AgTmTe2 (Pmc2_1, No. 26)
functional: r²SCAN+rVV10
unit cell volume (Z = 2): 260.3 Å³

rutile VO2
functional: DFT (PBEsol)
unit cell volume (Z = 2): 57.74 Å³
volume per atom: 9.623 Å³

CoBa3N2O (P4/mmm, No. 123)
functional: SevenNet-0 (machine-learned potential)
unit cell volume: 154.2 Å³
number of atoms in the cell: 7

BeCuCo2Si4 (R-3m, No. 166)
functional: r2SCAN meta-GGA
unit cell volume (hexagonal axes, 24 atoms): 288.5 Å³